First-principles data

r²SCAN+rVV10 run on rankinite (tricalcium disilicate) finished: magnetic moment per formula unit = 0.00 μB
r²SCAN+rVV10 run on C24H22CuN4O10S2 (P-1) finished: magnetic moment per formula unit = 1.00 μB
r²SCAN+rVV10 run on C₂₈H₂₈CoN₂O₆ (P1̄) finished: magnetic moment per formula unit = 3.00 μB
DFT (PBEsol) run on ferroelectric lithium tantalate (R3c) finished: magnetic moment per formula unit = 0.00 μB
r²SCAN+rVV10 run on O₁₂Sc₆W (R3̄) finished: magnetic moment per formula unit = 0.00 μB
hybrid DFT (HSE06) run on Ca(BH4)2 (P-4n2) finished: magnetic moment per formula unit = 0.00 μB
DFT (r2SCAN) run on PbAs2O6 (P-31m) finished: magnetic moment per formula unit = 0.00 μB
PBE0 run on Ba₇O₁₆Pb (I4mm) finished: magnetic moment per formula unit = 0.00 μB
r²SCAN+rVV10 run on Cl₃CrK₄Se₂ (P6₃/mmc) (remark: the magnetic order is undecided) finished: magnetic moment per formula unit = 3.0 μB
PBE+U run on Co₂Ga₉Gd (P6/mmm) (remark: another spin order may be lower) finished: magnetic moment per formula unit = 7.75 μB
DFT (r2SCAN) run on Co₃NiSr₄ (Pmm2) (remark: another spin order may be lower) finished: magnetic moment per formula unit = 3.92 μB
DFT (r2SCAN) run on ZrTa2C2 (P-3m1) finished: magnetic moment per formula unit = 0.00 μB
DFT (r2SCAN) run on Cu₃Ge₄S₄₂Sc₇W₁₂ (P1) finished: magnetic moment per formula unit = 0.00 μB
r²SCAN+U+rVV10 run on CaMo2F14 (R-3) finished: magnetic moment per formula unit = 0.00 μB
DFT (r2SCAN) run on GaYb (Pm3̄m) finished: magnetic moment per formula unit = 0.00 μB
r²SCAN+D4 run on AlCNSi (P3m1) finished: magnetic moment per formula unit = 0.00 μB
DFT (PBE) run on Ac₂Br₉Cs₃ (P321) finished: magnetic moment per formula unit = 0.00 μB
r²SCAN+rVV10 run on CrCu₄Se₅ (P3̄m1) (remark: the magnetic order is undecided) finished: magnetic moment per formula unit = 2.51 μB
DFT (r2SCAN) run on EuAu5 (P6/mmm) finished: magnetic moment per formula unit = 7.07 μB
hybrid DFT (HSE06) run on F₆MgRh (P3̄) (remark: another spin order may be lower) finished: magnetic moment per formula unit = 1.00 μB
r²SCAN+rVV10 run on Ba₃BiN₂ (Cmcm) finished: magnetic moment per formula unit = 0.00 μB
DFT (r2SCAN) run on Y2CuSb (Amm2) finished: magnetic moment per formula unit = 0.00 μB
r²SCANh run on La24YIn7O48 (Cm) finished: magnetic moment per formula unit = 0.00 μB
DFT (r2SCAN) run on Au₃F₇Fe (Cmmm) (remark: another spin order may be lower) finished: magnetic moment per formula unit = 4.06 μB
DFT (PBEsol) run on Fe₂O₅Sr₃ (Immm) (remark: other calculations of this phase find no net moment) finished: magnetic moment per formula unit = 4.91 μB
DFT (r2SCAN) run on LiMnTe₂ (Pna2₁) finished: magnetic moment per formula unit = 4.0 μB
optB86b-vdW run on LaBiOTe2 (P4/nmm) finished: magnetic moment per formula unit = 0.00 μB
r²SCAN+rVV10 run on HSi₂Ti₂Y₂ (I4/mmm) finished: magnetic moment per formula unit = 2.02 μB
DFT (r2SCAN) run on Ru2Co (P63/mmc) (remark: doubtful; another spin order may be lower) finished: magnetic moment per formula unit = 1.52 μB
DFT (r2SCAN) run on NiGaS2Br2 (Pmm2) (remark: doubtful) finished: magnetic moment per formula unit = 0.25 μB
DFT (r2SCAN) run on Ni₂SbTe (P6̄m2) finished: magnetic moment per formula unit = 0.00 μB
DFT (PBE) run on AuCd₂Pd (Fm3̄m) finished: magnetic moment per formula unit = 0.00 μB